orthorhombic CuScS2 [Pnma, no. 62] was studied in r2SCAN, where its S_vib(50 K) equals 10.8 J/(mol K), its S_vib(100 K) equals 36.4 J/(mol K), its S_vib(200 K) equals 84.0 J/(mol K), its S_vib(298 K) equals 118.4 J/(mol K), its S_vib(600 K) equals 184.8 J/(mol K) and its S_vib(1000 K) equals 235.2 J/(mol K).

TaCo2Al5 [I4/mmm] (at 6 GPa) was studied in PBEsol+DMFT, where its Sommerfeld coefficient γ equals 3.152 mJ/(mol K²).

Within r2SCAN, Mg5Ga2 [Ibam] is found to have an energy above hull (E_hull) of 0.0 meV/atom, a cohesive energy (E_coh) of 2.18 eV atom⁻¹, a density of states at the Fermi level of 0.35 per eV per atom, a band-structure Sommerfeld coefficient γ_band of 5.74 mJ/(mol K²) and a D_calc of 3.07 g/cm^3.

tetragonal VRhPt6 [P4/mmm, no. 123] was studied in r2SCAN, where its energy above hull (E_hull) equals 47 meV/atom, its cohesive energy (E_coh) equals 5.80 eV atom⁻¹, its density of states at the Fermi level equals 1.30 per eV per atom, its band-structure Sommerfeld coefficient γ_band equals 24.48 mJ/(mol K²), its D_calc equals 18.54 g/cm^3 and its formation energy per atom including spin-orbit coupling equals -0.267 eV atom⁻¹.

tetragonal Sr2Au5Ga2 [P4/mmm, no. 123] was studied in r2SCAN, where its energy above hull (E_hull) equals 83 meV/atom, its cohesive energy (E_coh) equals 3.50 eV atom⁻¹, its density of states at the Fermi level equals 0.32 per eV per atom, its band-structure Sommerfeld coefficient γ_band equals 6.84 mJ/(mol K²), its D_calc equals 11.02 g/cm^3 and its formation energy per atom including spin-orbit coupling equals -0.568 eV atom⁻¹.

Experimentally, SnO2 (P42/mnm) has a heat capacity of 52.59 J/(mol K) (cassiterite, 298 K). Within r²SCAN, harmonic, at constant volume, rutile tin(IV) oxide (SnO2) is found to have a harmonic heat capacity C_V at 298 K (r2SCAN) of 55.2 J/(mol K).

Within r2SCAN, monoclinic ScGa2Al3 [C2/c, no. 15] is found to have an energy above hull (E_hull) of 71 meV/atom, a cohesive energy (E_coh) of 3.68 eV atom⁻¹, a density of states at the Fermi level of 0.38 per eV per atom, a band-structure Sommerfeld coefficient γ_band of 5.34 mJ/(mol K²) and a D_calc of 4.33 g/cm^3.

tetragonal Nd2MoO6 [I41/acd, no. 142] was studied in r2SCAN, where its S_vib(50 K) equals 17.1 J/(mol K), its S_vib(100 K) equals 56.7 J/(mol K), its S_vib(200 K) equals 134.1 J/(mol K), its S_vib(298 K) equals 198.0 J/(mol K), its S_vib(600 K) equals 333.0 J/(mol K) and its S_vib(1000 K) equals 441.9 J/(mol K).

Within r2SCAN, tetragonal ordered BaIn3.5Ga0.5 [P-4m2, no. 115] is found to have an energy above hull (E_hull) of 16 meV/atom, a cohesive energy (E_coh) of 2.87 eV atom⁻¹, a density of states at the Fermi level of 0.28 per eV per atom, a band-structure Sommerfeld coefficient γ_band of 3.30 mJ/(mol K²) and a D_calc of 6.47 g/cm^3.

orthorhombic RhGaGe2 [Cmcm, no. 63] was studied in r2SCAN, where its energy above hull (E_hull) equals 143 meV/atom, its cohesive energy (E_coh) equals 4.24 eV atom⁻¹, its density of states at the Fermi level equals 0.20 per eV per atom, its band-structure Sommerfeld coefficient γ_band equals 1.92 mJ/(mol K²) and its D_calc equals 8.01 g/cm^3.

Within r²SCAN+rVV10, rhombohedral RhSb3S8 [R-3m, no. 166] is found to have a S_vib(50 K) of 38 J/(mol K), a S_vib(100 K) of 115 J/(mol K), a S_vib(200 K) of 262 J/(mol K), a S_vib(298 K) of 366 J/(mol K), a S_vib(600 K) of 565 J/(mol K) and a S_vib(1000 K) of 716 J/(mol K).

cubic yttrium oxide fluoride (YOF) [F-43m, no. 216] was studied in r2SCAN, where its heat capacity at constant volume (50 K) equals 6.6 J/(mol K), its heat capacity at constant volume (100 K) equals 24.6 J/(mol K), its heat capacity at constant volume (200 K) equals 50.4 J/(mol K), its heat capacity at constant volume (298 K) equals 61.8 J/(mol K), its heat capacity at constant volume (600 K) equals 71.1 J/(mol K) and its heat capacity at constant volume (1000 K) equals 73.5 J/(mol K).

Within r2SCAN, trigonal Zr9O2N4 [P-3c1, no. 165] is found to have an energy above hull (E_hull) of 29 meV/atom, a cohesive energy (E_coh) of 6.90 eV atom⁻¹, a density of states at the Fermi level of 0.37 per eV per atom, a band-structure Sommerfeld coefficient γ_band of 12.9 mJ/(mol K²) and a D_calc of 6.97 g/cm^3.

Measurements on VO(PO4) (phase not stated) find a standard entropy of 125.1 J/(mol K) (298 K). Within r2SCAN, epsilon-oxovanadium(V) phosphate (VO(PO4)) [Cc, no. 9] is found to have a S_vib(100 K) of 23.8 J/(mol K), a S_vib(200 K) of 67.2 J/(mol K), a S_vib(298 K) of 106.4 J/(mol K), a S_vib(600 K) of 198.8 J/(mol K) and a S_vib(1000 K) of 279.3 J/(mol K).

Na3VO4·3H2O [R3] was studied in r2SCAN, where its S_vib(100 K) equals 66 J/(mol K), its S_vib(200 K) equals 175 J/(mol K), its S_vib(298 K) equals 267 J/(mol K), its S_vib(600 K) equals 468 J/(mol K) and its S_vib(1000 K) equals 641 J/(mol K).

Within r²SCAN+rVV10, a-(HfO2)0.707(TiO2)0.207(La2O3)0.087 (remark: a learned potential made the glass) is found to have a vibrational entropy (300 K) of 2.49 k_B per atom and a zero-point energy of 66.5 meV/atom.

Ni2Cu [P-3m1] (-0.75% biaxial strain in the (0001) plane) was studied in PBEsol+DMFT, where its Sommerfeld coefficient γ equals 38.64 mJ/(mol K²).

In the lab, ScCo (CsCl type, Pm-3m) shows a band gap of 0 eV (a metal, no gap) and a Sommerfeld coefficient of 2.96 mJ/(mol K²). cubic ScCo [Pm-3m, no. 221] (double counting: fixed, bands: pbesol, kelvin: 600) was studied in PBEsol+DMFT at 600 K with a fixed double counting, paramagnetic, where its band gap of the paramagnetic state from DMFT equals 0.0 eV, its DFT+DMFT mass enhancement factor equals 1.41, its DMFT-calculated electronic heat capacity coefficient per f.u. equals 3.1 mJ/(mol K²), its largest long-lived local moment along one axis in paramagnetic DMFT equals 0.19 Bohr magnetons and its maximum instantaneous local moment along a single axis (DMFT) equals 1.41 Bohr magnetons.

Within r2SCAN, huntite-type gadolinium aluminium borate (GdAl3(BO3)4) is found to have a S_vib(50 K) of 10 J/(mol K), a S_vib(100 K) of 42 J/(mol K), a S_vib(200 K) of 138 J/(mol K), a S_vib(298 K) of 238 J/(mol K), a S_vib(600 K) of 488 J/(mol K) and a S_vib(1000 K) of 712 J/(mol K).

Fe2NiB2 [P2/m] was studied in PBEsol+DMFT, where its Sommerfeld coefficient γ equals 47.755 mJ/(mol K²).

orthorhombic ScSn2 [Cmmm, no. 65] was studied in r2SCAN, where its energy above hull (E_hull) equals 44 meV/atom, its cohesive energy (E_coh) equals 3.95 eV atom⁻¹, its density of states at the Fermi level equals 0.38 per eV per atom, its band-structure Sommerfeld coefficient γ_band equals 2.73 mJ/(mol K²), its D_calc equals 6.58 g/cm^3 and its formation energy per atom including spin-orbit coupling equals -0.429 eV atom⁻¹.

Within PBEsol+DMFT, orthorhombic TiVO4 [Cmmm, no. 65] is found to have a Sommerfeld coefficient γ of 59.034 mJ/(mol K²).

Within r2SCAN, rhombohedral Zr2Fe3Ni [R-3m, no. 166] is found to have an energy above hull (E_hull) of 50 meV/atom, a cohesive energy (E_coh) of 5.22 eV atom⁻¹, a density of states at the Fermi level of 0.65 per eV per atom, a band-structure Sommerfeld coefficient γ_band of 9.24 mJ/(mol K²) and a D_calc of 7.80 g/cm^3.

tetragonal Pd2AuSb [P4/mmm, no. 123] was studied in r2SCAN, where its energy above hull (E_hull) equals 106 meV/atom, its cohesive energy (E_coh) equals 3.77 eV atom⁻¹, its density of states at the Fermi level equals 0.36 per eV per atom, its band-structure Sommerfeld coefficient γ_band equals 3.44 mJ/(mol K²), its D_calc equals 12.62 g/cm^3 and its formation energy per atom including spin-orbit coupling equals -0.219 eV atom⁻¹.

Within PBEsol+DMFT, tetragonal Ti2PtIn [P4/mmm, no. 123] is found to have a Sommerfeld coefficient γ of 13.600 mJ/(mol K²).

orthorhombic BaCuP [Cmcm, no. 63] was studied in r²SCAN+rVV10, where its energy above hull (E_hull) equals 29 meV/atom, its cohesive energy (E_coh) equals 4.17 eV atom⁻¹, its density of states at the Fermi level equals 0.008 per eV per atom, its band-structure Sommerfeld coefficient γ_band equals 0.054 mJ/(mol K²) and its D_calc equals 4.67 g/cm^3.

Within PBEsol+DMFT, tetragonal Hf2V2N3 [I4/mmm, no. 139] is found to have a Sommerfeld coefficient γ of 15.211 mJ/(mol K²).

Y16Zn7SnS32 [P-43m] was studied in r²SCAN, harmonic, where its upper-to-lower edge frequency ratio of the lowest phonon band gap (r2SCAN, 1 if no gap) equals 1, its zero-point energy (r2SCAN) equals 35.6 meV/atom and its harmonic vibrational entropy at 298 K from r2SCAN equals 1719 J/(mol K).

WCoIr2 [Cmcm] was studied in r2SCAN, where its energy above hull (E_hull) equals 25 meV/atom, its cohesive energy (E_coh) equals 6.99 eV atom⁻¹, its density of states at the Fermi level equals 0.49 per eV per atom, its band-structure Sommerfeld coefficient γ_band equals 4.64 mJ/(mol K²), its D_calc equals 19.03 g/cm^3 and its formation energy per atom including spin-orbit coupling equals -0.248 eV atom⁻¹.

Within r2SCAN, Ti2MoGa3 [Cmmm] is found to have an energy above hull (E_hull) of 45 meV/atom, a cohesive energy (E_coh) of 4.33 eV atom⁻¹, a density of states at the Fermi level of 0.32 per eV per atom, a band-structure Sommerfeld coefficient γ_band of 4.44 mJ/(mol K²) and a D_calc of 7.20 g/cm^3.

Nb2W8Mo [C2/m] was studied in r2SCAN, where its energy above hull (E_hull) equals 21 meV/atom, its cohesive energy (E_coh) equals 7.52 eV atom⁻¹, its density of states at the Fermi level equals 0.39 per eV per atom, its band-structure Sommerfeld coefficient γ_band equals 10.0 mJ/(mol K²), its D_calc equals 16.34 g/cm^3 and its formation energy per atom including spin-orbit coupling equals -0.032 eV atom⁻¹.

orthorhombic Ti3CSe [Cmcm, no. 63] was studied in r2SCAN, where its energy above hull (E_hull) equals 0.0 meV/atom, its cohesive energy (E_coh) equals 5.86 eV atom⁻¹, its density of states at the Fermi level equals 0.43 per eV per atom, its band-structure Sommerfeld coefficient γ_band equals 5.05 mJ/(mol K²) and its D_calc equals 5.64 g/cm^3.